{"formula": "GaBP2", "sg": "R3m", "xc": "DFT (r2SCAN)", "effective mass of electrons [m₀]": 0.31}
{"formula": "CsKZnSiTe4", "sg": "I222, orthorhombic", "xc": "DFT (LDA)", "effective mass of electrons [m₀]": 0.32}
{"formula": "K3Eu(BO3)2", "sg": "Pnnm, orthorhombic", "xc": "DFT (r2SCAN)", "effective mass of electrons [m₀]": 9.00}
{"formula": "Rb2HoPuTe4", "sg": "P2/m, monoclinic", "xc": "r2SCAN+rVV10", "effective mass of electrons [m₀]": 12.00}
{"formula": "SrCu2O2", "sg": "I41/amd, tetragonal", "case": "-2% biaxial strain in the (100) plane", "xc": "DFT (r2SCAN)", "effective mass of electrons [m₀]": 0.35}
{"formula": "VHSeS", "sg": "R3m, rhombohedral", "xc": "r2SCAN+rVV10", "effective mass of electrons [m₀]": 1.00}
{"formula": "TlIn4Br3I2", "sg": "C2/m", "xc": "DFT (r2SCAN)", "effective mass of electrons [m₀]": 0.29}
{"formula": "Ba2CoMoO6", "sg": "Fm-3m, cubic", "xc": "r2SCAN+U", "effective mass of electrons [m₀]": 3.10}
{"formula": "CsRbCa2AsSb", "sg": "P4mm, tetragonal", "xc": "DFT (r2SCAN)", "effective mass of electrons [m₀]": 0.26}
{"formula": "Sr3Ti2ZrO9", "sg": "P-3m1, trigonal", "xc": "hybrid DFT (HSE06)", "effective mass of electrons [m₀]": 0.59}
{"formula": "LiLa2Fe2Po2O12", "sg": "P3", "xc": "r2SCAN+U", "effective mass of electrons [m₀]": 1.70}
{"formula": "barium telluride", "sg": "P63/mmc, hexagonal", "xc": "r2SCAN+rVV10", "effective mass of electrons [m₀]": 0.46}